Computed values

formula & space group & functional & unit cell volume (Z = 2) [Å³] \\
\hline
GaO$_6$Sb$_3$ & P6$_3$/mcm & r2SCAN+rVV10 & 390.4 \\